formula  symmetry  theory  distance to the next valence band [eV]
C9H17NO2  P-1  r2SCAN+rVV10  0.07